DFT results

## PuPaCdO<sub>6</sub> (#102)
r2SCAN+U results
unit-cell volume: 267.7 Å³
number of atoms in the cell: 18

## NiBeN (#187)
r2SCAN results
unit-cell volume: 26.73 Å³
number of formula units Z: 1

## InRuSc<sub>2</sub> (#123)
r2SCAN results
unit-cell volume (4 atoms): 77.32 Å³

## LiB<sub>2</sub>C<sub>2</sub> (#166)
optB88-vdW results
unit-cell volume (hexagonal axes, Z = 3): 125.7 Å³

## Mg2Zn3S3Se2 (Cm)
HSE06 results
unit-cell volume (20 atoms): 445.7 Å³
volume per atom: 22.29 Å³

## Sn<sub>3</sub>Ge<sub>2</sub>SiN<sub>8</sub> (#6)
PBE results
unit-cell volume (14 atoms): 198.8 Å³

## GaLi<sub>3</sub>Ge<sub>2</sub> (#63)
r2SCAN+rVV10 results
unit-cell volume: 391.0 Å³
number of atoms in the cell: 24

## Cu<sub>3</sub>Cd<sub>3</sub>S<sub>5</sub>Se (#8)
PBEsol results
unit-cell volume: 504.4 Å³
number of formula units Z: 2

## Ta3Nb4Ir6 (R-3m)
PBEsol results
unit-cell volume (hexagonal axes, Z = 3): 630.2 Å³
volume per atom: 16.16 Å³

## A15 Ta<sub>3</sub>Si (#223)
PBEsol results
unit-cell volume (8 atoms): 130.4 Å³

## Na2Zr3Cl8 (R3m)
PET-MAD-S 1.6 (machine-learned potential) results
unit-cell volume (hexagonal axes, 39 atoms): 932.1 Å³

## alpha-Zr (P63/mmc)
PET-OMat-S (machine-learned potential) results
unit-cell volume: 46.80 Å³
number of atoms in the cell: 2

## FeBa<sub>2</sub>RaO<sub>5</sub> (#140)
r2SCAN results
unit-cell volume (36 atoms): 635.0 Å³

## Sc<sub>4</sub>B<sub>2</sub>SbTe (#187)
SevenNet-0 (machine-learned potential) results
unit-cell volume (8 atoms): 157.4 Å³

## PtPrSb (#186)
r2SCAN results
unit-cell volume (Z = 2): 149.0 Å³

## layered perovskite Sr2RuO4 (I4/mmm)
OFR2 results
unit-cell volume (14 atoms): 188.1 Å³
volume per atom: 13.44 Å³

## zinc tin arsenide (#115)
r2SCAN results
unit-cell volume: 101.0 Å³
number of atoms in the cell: 4

## InSc<sub>3</sub>Se<sub>4</sub> (#6)
r2SCAN+rVV10 results
unit-cell volume (Z = 10): 1854 Å³

## FeCo2Ni4 (Cm)
PBEsol results
unit-cell volume: 146.9 Å³
number of atoms in the cell: 14

## Pt (Fm-3m)
MACE-MPA-0 (machine-learned potential) results
unit-cell volume: 62.88 Å³
number of atoms in the cell: 4

## BaSr2CaSe4 (P2/m)
PET-OMat-S (machine-learned potential) results
unit-cell volume: 253.9 Å³
number of atoms in the cell: 8

## Ga<sub>35</sub>InN<sub>36</sub> (#156)
r2SCANh results
unit-cell volume: 820.1 Å³
number of atoms in the cell: 72
volume per atom: 11.39 Å³

## SrLi<sub>2</sub>O<sub>2</sub> (#164)
r2SCAN results
unit-cell volume: 59.82 Å³
number of formula units Z: 1
volume per atom: 11.96 Å³

## Ru<sub>3</sub>Ti<sub>3</sub>C<sub>4</sub> (#156)
HSE03 results
unit-cell volume: 121.8 Å³
number of atoms in the cell: 10